r2SCAN shifted to the HSE06 gap run on In3O3N (space group R-3m) finished: RI (long-wavelength limit) = 2.18, high-frequency dielectric constant ε∞ = 4.74, optical constant n at 589 nm = 2.34, Δn(λ → ∞) = 0.045, birefringence value (Δn) at λ = 589 nm = 0.035, direct absorption onset at α = 1 μm⁻¹ = 2.32 eV